Simulation summary

- Zr2Ni2InBi [I-42d]: DFT (r2SCAN) isochoric molar heat capacity at 50 K 40.2 J/(mol K), isochoric molar heat capacity at 100 K 96.6 J/(mol K), isochoric molar heat capacity at 200 K 132.6 J/(mol K), isochoric molar heat capacity at 298 K 141.6 J/(mol K), isochoric molar heat capacity at 600 K 147.6 J/(mol K), isochoric molar heat capacity at 1000 K 148.8 J/(mol K)
- La2NiMnO6 [P21/c]: r2SCAN+U isochoric molar heat capacity at 50 K 31 J/(mol K), isochoric molar heat capacity at 100 K 84 J/(mol K), isochoric molar heat capacity at 200 K 161 J/(mol K), isochoric molar heat capacity at 298 K 199 J/(mol K), isochoric molar heat capacity at 600 K 234 J/(mol K), isochoric molar heat capacity at 1000 K 244 J/(mol K)
- V2Si4O11 [P-1]: r2SCAN+U isochoric molar heat capacity at 50 K 29 J/(mol K), isochoric molar heat capacity at 100 K 95 J/(mol K), isochoric molar heat capacity at 200 K 201 J/(mol K), isochoric molar heat capacity at 298 K 269 J/(mol K), isochoric molar heat capacity at 600 K 364 J/(mol K), isochoric molar heat capacity at 1000 K 400 J/(mol K)
- C2H3O7PU [P21/c]: r2SCAN+rVV10 isochoric molar heat capacity at 50 K 41 J/(mol K), isochoric molar heat capacity at 100 K 90 J/(mol K), isochoric molar heat capacity at 200 K 148 J/(mol K), isochoric molar heat capacity at 298 K 188 J/(mol K), isochoric molar heat capacity at 600 K 262 J/(mol K), isochoric molar heat capacity at 1000 K 302 J/(mol K)
- Sr6ScGa(BO3)6 [R-3]: DFT (r2SCAN) isochoric molar heat capacity at 50 K 83 J/(mol K), isochoric molar heat capacity at 100 K 243 J/(mol K), isochoric molar heat capacity at 200 K 432 J/(mol K), isochoric molar heat capacity at 298 K 538 J/(mol K), isochoric molar heat capacity at 600 K 691 J/(mol K), isochoric molar heat capacity at 1000 K 752 J/(mol K)
- GeS [P3m1]: r2SCAN+rVV10 isochoric molar heat capacity at 50 K 15.6 J/(mol K), isochoric molar heat capacity at 100 K 28.8 J/(mol K), isochoric molar heat capacity at 200 K 41.6 J/(mol K), isochoric molar heat capacity at 298 K 45.8 J/(mol K), isochoric molar heat capacity at 600 K 48.8 J/(mol K), isochoric molar heat capacity at 1000 K 49.4 J/(mol K) [observed: GeS (Pnma): heat capacity = 11.424 cal/(mol K) (298 K)]
- BeGaAlSe4 [I-4]: DFT (r2SCAN) isochoric molar heat capacity at 50 K 44.8 J/(mol K), isochoric molar heat capacity at 100 K 91.7 J/(mol K), isochoric molar heat capacity at 200 K 137.2 J/(mol K), isochoric molar heat capacity at 298 K 154.7 J/(mol K), isochoric molar heat capacity at 600 K 169.4 J/(mol K), isochoric molar heat capacity at 1000 K 172.9 J/(mol K)
- TaMnRuSn [F-43m]: DFT (r2SCAN) isochoric molar heat capacity at 50 K 20.0 J/(mol K), isochoric molar heat capacity at 100 K 57.6 J/(mol K), isochoric molar heat capacity at 200 K 85.2 J/(mol K), isochoric molar heat capacity at 298 K 92.8 J/(mol K), isochoric molar heat capacity at 600 K 98.0 J/(mol K), isochoric molar heat capacity at 1000 K 99.2 J/(mol K)